Computed values

phonons at Γ and the response to a field (r2SCAN) run on KLiZnO2 (C2/m, monoclinic) finished: static dielectric constant εs (AMSET input) = 9.5, effective polar-optical-phonon (POP) energy = 49 meV
r2SCAN+rVV10 run on YRh2 (111) [Fd-3m]/SrAgP (10-10) [P6_3/mmc] interface finished: closest atomic contact across the interface = 2.31 Å, interface dipole barrier = -0.244 eV